compound & space group & method & remark & result \\
\hline
Mn₂CoPt & P4/mmm & PBEsol & - & cell volume V 51.45 Å³; number of atoms in the cell 4; volume per atom 12.86 Å³ \\
LiAgCrO₄ & Imma & r2SCAN & - & cell volume V 324.0 Å³; number of atoms in the cell 28 \\
SrFe₂PAs & I4mm & PET-OMat-S (machine-learned potential) & - & cell volume V (10 atoms) 174.0 Å³ \\
MgRu₃Os₃Al₂Si₇ & P1̄ & r²SCAN+rVV10 & - & cell volume V (32 atoms) 449.0 Å³; volume per atom 14.03 Å³ \\
Nb₂FePtSn₂ & I4̄2d & HSE06 & - & cell volume V (Z = 4) 446.2 Å³ \\
BaCd(CO₃)₂ & R3̄ & r2SCAN & - & cell volume V (hexagonal axes, 30 atoms) 416.4 Å³ \\
B2 InY & Pm-3m & r2SCAN & - & cell volume V (2 atoms) 52.71 Å³ \\
ordered Mg₀.₂₅Zn₁.₇₅Rh & P1̄ & r2SCAN & - & cell volume V 167.6 Å³; number of atoms in the cell 12 \\
CdSb & F4̄3m & PET-OMat-S (machine-learned potential) & - & cell volume V 280.8 Å³; number of atoms in the cell 8 \\
Cu₁₀Au₂In₃Bi & Pmmm & r2SCAN & - & cell volume V 243.1 Å³; number of atoms in the cell 16 \\
ZnF₂ & Fm3̄m & r2SCAN & - & cell volume V 124.0 Å³; number of atoms in the cell 12 \\
W2Co3P & P63/mmc & PBE & - & cell volume V 142.7 Å³; number of formula units Z 2 \\
KCeFeS₃ & Cmcm & r²SCAN+rVV10 & - & cell volume V 601.0 Å³; number of atoms in the cell 24 \\
ZrGeO₄ & Cmmm & PBE+U & - & cell volume V 137.5 Å³; number of formula units Z 2 \\
LiMnSb & P4/nmm & MACE-MPA-0 (machine-learned potential) & not the ground state & cell volume V 130.7 Å³; number of atoms in the cell 6 \\
LiCrGe₂O₆ & P2₁/c & vdW-DF2 & - & cell volume V (40 atoms) 468.0 Å³; volume per atom 11.70 Å³ \\